Simulation summary

NiAuGa$_{2}$Te$_{4}$ (I$\bar{4}$, No. 82); HSE06; calculated band gap: 0.79 eV
SrFe$_{2}$Si$_{2}$ (I4/mmm, No. 139); r2SCAN; heat of formation: -0.25 eV per atom
Lu$_{5}$Se$_{4}$ (R$\bar{3}$m, No. 166); r2SCAN, from the Fermi surface; average plasma frequency ω$_{p}$: 3.08 eV
NdTaO4 (P2/c); r2SCAN shifted to the HSE06 gap; n (λ = 589 nm, E at 15° to c): 2.01; refractive index n$_{b}$ at 589 nm: 2.05; refractive index n at 22° from [100] (λ = 589 nm): 2.15